DFT results

MgGeP₂O₈ (No. 12) was studied in LDA, where its volume of the conventional unit cell equals 244.8 Å³ and its number of formula units Z equals 2.